Simulation summary

When Fe2CoBe (F-43m) is calculated with r2SCAN, the total spin moment is 6.35 μB/formula unit.
When chalcopyrite CuBSe2 (I-42d) is calculated with HSE06, the total spin moment is 0.00 μB/formula unit.
We ran SCAN on FeRh2In (P4/mmm) (remark: other calculations of this phase find no net moment) and found that its total spin moment is 4.66 μB/formula unit.
We ran r²SCANh on Ag16Ga7Al8AsS32 (I-4) and found that its total spin moment is 0.00 μB/formula unit.
We ran PBE on D019 WCo3 (remark: other calculations of this phase find no net moment) and found that its total spin moment is 0.82 μB/formula unit.
When Rb3Ca2F7 (I4/mmm) is calculated with r²SCAN+rVV10, the total spin moment is 0.00 μB/formula unit.
We ran r2SCAN on HfAuSi (Pnma) and found that its total spin moment is 0.00 μB/formula unit.
We ran r²SCAN+rVV10 on Mn3RuGaSb5 (P3m1) (remark: the magnetic order is undecided) and found that its total spin moment is 11.15 μB/formula unit.
We ran r2SCAN on TaW6N8 (P6_3/mmc) and found that its total spin moment is 0.00 μB/formula unit.
When lithium niobate-type MgTiO3 is calculated with r²SCAN+U, the total spin moment is 0.00 μB/formula unit.
When MnTe4 (P4/mcc) is calculated with PBEsol+SOC (remark: not the ground state), the total spin moment is 2.76 μB/formula unit.
We ran r2SCAN on Na2Li2ZnTeO6 (Fddd) and found that its total spin moment is 0.00 μB/formula unit.
We ran r2SCAN on Ni2In-type CaH2 and found that its total spin moment is 0.00 μB/formula unit.
When V2NH (P-3m1) is calculated with PBEsol, the total spin moment is 0.00 μB/formula unit.
We ran r²SCAN+D4 on Bi2Ge2S5 (P-3m1) and found that its total spin moment is 0.00 μB/formula unit.
When MgGa2Te2 (I4_1/amd) is calculated with r²SCAN+rVV10, the total spin moment is 0.00 μB/formula unit.